DFT results

Li7NbN4 [P42/nmc] / r²SCAN / r2SCAN gap without the coupling: 3.39 eV
SnNa$_{2}$TeO$_{6}$ [P2$_{1}$/c] / r²SCAN / r2SCAN gap without the coupling: 2.07 eV